crystal  space group  case  functional  remark  result  experiment
BaMg2IrGe  P4/mmm, tetragonal  -  DFT-r2SCAN  -  PDOS(E_F) of barium 5d orbitals per eV per atom of Ba 1.06; PDOS(E_F) of iridium 5d orbitals per eV per atom of Ir 0.44; PDOS(E_F) of germanium 4s orbitals per eV per atom of Ge 0.006; PDOS(E_F) of germanium 4p orbitals per eV per atom of Ge 0.28  -
C13H5Cl4N2S  P-1, triclinic  -  r²SCAN+rVV10  -  C24 1.4 GPa; C25 -0.7 GPa; C26 -0.3 GPa; C34 -1.3 GPa; C35 0.2 GPa; C36 -0.1 GPa  -
Ca2AgBiS4  P2/m  -  DFT-PBEsol  -  computed bandgap 1.01 eV  -
LaI4  P-1  -  r²SCAN+rVV10  -  La-site V_zz -5.91 ×10²¹ V/m²; asymmetry parameter of the electric field gradient at La 0.52; unsigned quadrupole coupling constant (QCC) of La 29.4 MHz; highest La NQR frequency 6.13 MHz  -
NASICON-type NaSn2(PO4)3  R-3, rhombohedral  -  DFT-r2SCAN  -  number of electrons in occupied 5s states per Sn atom 0.6; centroid of the occupied Sn 5s PDOS (E_VBM = 0) -8.21 eV; number of electrons in occupied 5p states per Sn atom 0.9; centroid of the occupied Sn 5p PDOS (E_VBM = 0) -5.59 eV; number of electrons in occupied 3p states per P atom 1.0; centroid of the occupied P 3p PDOS (E_VBM = 0) -4.89 eV  -
ordered Mg0.4Hg0.2Zn0.4Se  I-4m2, tetragonal  -  r²SCAN+SOC  -  undoped conductivity σ along lattice vector a divided by scattering time τ at 900 K 0.0014 ×10¹⁸ per Ω m s; intrinsic c-axis conductivity normalised by the relaxation time τ at 900 K 0.00092 ×10¹⁸ per Ω m s  -
ZnO  -  Rh at the Zn position (Rh_Zn)  DFT-HSE06  -  (+2/+1) level relative to the valence band maximum 0.94 eV; (+2/+1) level's depth below the conduction band minimum 1.59 eV; (+1/0) level relative to the valence band maximum 1.19 eV; (+1/0) level's depth below the conduction band minimum 1.34 eV  -
hexagonal FeGe  P6/mmm, hexagonal  -  DFT-PBEsol  -  mean density of states in a window of roughly ±0.4 eV centred on E_F 0.861 states/eV per atom; spin polarisation in the vicinity of the Fermi level -55.13 %; maximum local spin moment 1.328 μB  ordered moment 1.67 μB (hexagonal, for Fe, 4.2 K)
AgZrSi2O7  C2  -  DFT-r2SCAN  -  average on-site harmonic force constant for silver 128 N/m; average on-site harmonic force constant for zirconium 354 N/m; average on-site harmonic force constant for silicon 695 N/m; average on-site harmonic force constant for oxygen 301 N/m  -
Sc2ZrN2  Immm, orthorhombic  -  DFT-r2SCAN  -  Sc-site V_zz -2.11 ×10²¹ V/m²; asymmetry parameter of the electric field gradient at Sc 0.15; unsigned quadrupole coupling constant (QCC) of Sc 11.2 MHz; highest Sc NQR frequency 2.40 MHz; Zr-site V_zz 15.7 ×10²¹ V/m²; asymmetry parameter of the electric field gradient at Zr 0.00  -
Ba4OBr6  P63mc, hexagonal  -  r²SCAN+rVV10  without LO-TO splitting  highest phonon wavenumber at q = 0 (without LO–TO splitting) 318 cm-1  -
BaPtBiSb  Cmcm, orthorhombic  -  r²SCAN+rVV10  -  interband imaginary permittivity ε″ at 3 eV 9.6; interband imaginary permittivity ε″ at 5 eV 8.4  -